We ran DFT-LDA on Ti₂NAs (P6₃/mmc) and found that its DOS within ~0.2 eV of EF is 0.381 states/eV per atom.
When NbF₄ (I4/mmm) ((001) biaxial strain, ε = +2%) is calculated with vdW-DF3-opt1, the DOS within ~0.2 eV of EF is 0.628 states/eV per atom, the E_strained − E_unstrained is 9.014 meV/atom and the mean in-plane stress σ∥ (positive = tensile) is 5.522 GPa.
We ran HSE06 hybrid DFT on Ti₂HfC₂ (P3m1) and found that its DOS within ~0.2 eV of EF is 0.224 states/eV per atom.
When NiCu4Al2 (R-3m) (+2.4% uniaxial strain along [11-20], other dimensions held) is calculated with HSE06 hybrid DFT, the DOS within ~0.2 eV of EF is 0.253 states/eV per atom.
We ran PBEsol+SOC on TiScNa₂O₄ (P2/m) and found that its DOS within ~0.2 eV of EF is 0.370 states/eV per atom, its largest on-site spin moment is 0.731 μ_B and its maximum magnitude of the site-projected orbital moment is 0.023 μ_B.
When In₅PdY₃ (P6̄2m) (uniaxial strain ε = +0.75% along [11̄00]) is calculated with AM05, the DOS within ~0.2 eV of EF is 0.330 states/eV per atom.
We ran HSE12s on NiPt₄RuSi₄ (Amm2) (cell parameters taken from RuPt₄NiGe₄) and found that its DOS within ~0.2 eV of EF is 0.314 states/eV per atom.
We ran TPSS on Hf₃SnCGe₃ (P3m1) and found that its DOS within ~0.2 eV of EF is 0.188 states/eV per atom.
When Ni₄Pd₃Pt (I4/mmm) (+3% (001) biaxial strain, out-of-plane dimension fixed) is calculated with TM, the DOS within ~0.2 eV of EF is 1.374 states/eV per atom, the spin polarization around the Fermi energy is -75.07 % and the largest on-site spin moment is 0.842 μ_B.
We ran DFT (PBEsol) on a (112̄0)-oriented ReCsCl₆ surface (R3̄) (film thickness 14.0 Å) and found that its DOS within ~0.2 eV of EF is 0.662 states/eV per atom, its spin polarization around the Fermi energy is 99.99 % and its largest on-site spin moment is 1.268 μ_B.
When MnTe₂ (P3̄m1) is calculated with DFT-LDA, the DOS within ~0.2 eV of EF is 0.690 states/eV per atom, the average electron speed at the Fermi level is 3.836 10⁵ m/s, the spin polarization around the Fermi energy is 4.55 % and the largest on-site spin moment is 3.193 μ_B. Measurements on MnTe2 (pyrite, Pa-3) find an ordered moment of 5 μB (for Mn).
We ran DFT (PBEsol) on Hf₆CSb (R3̄) and found that its DOS within ~0.2 eV of EF is 0.524 states/eV per atom.
We ran DFT-LDA on GaNbZr (I4/mmm) and found that its DOS within ~0.2 eV of EF is 0.848 states/eV per atom.
When SrTiSb (I4/mmm) is calculated with r2SCAN meta-GGA (remark: doubtful: a missing or small moment may come from starting with too little spin, or none), the DOS within ~0.2 eV of EF is 0.944 states/eV per atom.
When PbZnAg₂Te₄ (I4̄2m) is calculated with WC, the DOS within ~0.2 eV of EF is 0.375 states/eV per atom.
When EuPd5 (P6/mmm) (-0.5% biaxial strain in the (0001) plane) is calculated with DFT (PBEsol), the DOS within ~0.2 eV of EF is 2.632 states/eV per atom, the spin polarization around the Fermi energy is 66.84 %, the largest on-site spin moment is 6.400 μ_B, the E_strained − E_unstrained is 0.748 meV/atom and the mean in-plane stress σ∥ (positive = tensile) is -1.187 GPa.